Calculated properties

| Crystal | Space group | Theory | Remark | Net moment per formula unit [μB] |
|---|---|---|---|---|
| Cu3FeRh4O9 | P-6m2 | r2SCAN+U+rVV10 | the magnetic order is undecided | 1.67 |
| YGa | I41/amd | r²SCAN | - | 0.25 |
| Li3Ge | P-6m2 | GGA-PBE | - | 0.00 |
| Ti2TaOs3Si3 | Ima2 | GGA-PBE | - | 0.00 |
| Sr3CaCu2O6 | Cm | r²SCAN | - | 0.00 |
| W3Se10 | C2 | r2SCAN+rVV10 | - | 0.00 |
| CaYTe2 | R-3m | r2SCAN+rVV10 | - | 0.00 |
| AsTe3 | R-3m | optB86b-vdW | - | 0.00 |
| CuZn3O4 | C2/m | LDA | another spin order may be lower | 0.88 |
| Mn2MoN | R3m | GGA-PBEsol | another spin order may be lower | 1.30 |
| zircon-type YCrO4 | - | GGA-PBEsol | - | 1.00 |
| BaZnBr4 | Pnna | r²SCAN | - | 0.00 |
| BaNiInO4 | P21 | r2SCAN+U | - | 0.00 |
| Fe5Al3B2 | P4/mbm | r²SCAN | - | 0.00 |
| Fe3Pt4Si | I4/mmm | GGA-PBEsol | another spin order may be lower | 9.54 |
| Ca2Fe2TaN5 | R-3m | r²SCAN | - | 0.00 |